Crystal; Symmetry; Method; Result
rhombohedral Rb3K2CuAsP; R3m; PBEsol; unit cell volume (hexagonal axes, 24 atoms) 742.9 Å³
monoclinic Ag2SbTeS4; C2/c; r2SCAN; "unit cell volume 697.9 Å³; number of formula units Z 4"
cubic LaPdH3; Pm-3m; r2SCAN; "unit cell volume 56.70 Å³; number of formula units Z 1"
monoclinic Ba3NF3; P21/m; r2SCAN; "unit cell volume 319.3 Å³; number of atoms in the cell 14"
cubic RuPtAgAl; F-43m; revPBE; "unit cell volume 248.1 Å³; number of formula units Z 4; volume per atom 15.50 Å³"
monoclinic Ba3Sr3Sn2Te8; Pm; PBEsol; "unit cell volume 603.5 Å³; number of atoms in the cell 16; volume per atom 37.72 Å³"
orthorhombic K2LiAlSb2; Ibam; PBE; unit cell volume (Z = 4) 734.4 Å³
rhombohedral TaCrW2C3; R3m; PBEsol; "unit cell volume (hexagonal axes) 226.3 Å³; number of formula units Z 3"